SbAsSe₃ (P2₁/m), electrons; HSE06 + spin-orbit coupling; maximum PF/τ at 300 K: 11 ×10¹⁰ W/(m K² s); maximum PF/τ at 600 K: 31 ×10¹⁰ W/(m K² s); maximum PF/τ at 900 K: 49 ×10¹⁰ W/(m K² s)
Sc₂FeGe₂ (Pbam); DFT (r2SCAN); shear elastic modulus: 68.6 GPa; E-modulus: 168 GPa; Poisson's ratio: 0.22; density: 5.55 g/cc; bulk modulus B: 99.0 GPa; universal anisotropy factor A_U: 0.40
Ca₂Ir₂Zn (Immm); DFT (r2SCAN); compression modulus: 96 GPa
In3N2 (R-3m); rVV10; formation enthalpy: 0.27 eV atom⁻¹
Li₄FePo₃O₁₂ (P2); DFT (r2SCAN); b-axis hole mass m_h,b: 4.9 m_0; m_h* (20° from c*): 6.1 m_0; hole effective mass at 20° from the a axis: 20 m_0
ZnSe (P63/mmc); optB88-vdW; compression modulus: 74 GPa [lab value: ZnSe (zincblende, F-43m): bulk modulus = 62.4 GPa]
CaAg4In (F-43m); DFT (r2SCAN); electronic density of states at the Fermi level N(E_F): 0.40 per eV per atom
GeS (P4/nmm); r2SCAN+rVV10; monolayer thickness t (top to bottom atomic plane): 2.41 angstrom; layer strain upon isolation from the bulk: 0.8 %; d_interlayer (bulk): 5.62 angstrom; minimum interatomic separation between neighbouring layers: 3.21 angstrom
ordered In₀.₄Al₀.₆As₀.₆P₀.₄ (Imm2), external pressure of 2 GPa; DFT (PBEsol) (remark: doubtful); relative permittivity ε_r (electronic contribution, averaged over directions): 10.15; zero-frequency electronic refractive index (directional average): 3.187
GaRuO₄ (P2₁/c), at T = 600 K; DFT (r2SCAN); κ_L ∥ a (within one 100 nm grain): 5.9 W m⁻¹ K⁻¹; b-axis lattice thermal conductivity of a single 100 nm grain: 5.4 W m⁻¹ K⁻¹; phonon thermal conductivity in the c direction inside one 100 nm grain: 5.9 W m⁻¹ K⁻¹
Y2Se2Te (Immm); DFT (r2SCAN); calculated E_g (direct): 2.168 eV
K₃Er₄Cu₅Te₁₀ (Pmn2₁); r2SCAN+rVV10; shear elastic modulus: 23 GPa; E-modulus: 57 GPa